DFT results

1. CdAg₂O₄ (I4₁/a, No. 88), self-localized hole: r²SCAN (remark: no self-trapped carrier was found) self-trapping energy EST 0.00 eV
2. Ti₂CdSrO₆ (C2/c, No. 15): r2SCAN with spin–orbit coupling energy separation of the spin-split valence bands 0.00 meV, valence-band spin-splitting constant 0.00 eV Å, conduction-electron spin splitting 0.00 meV, conduction-band spin-splitting constant α 0.00 eV Å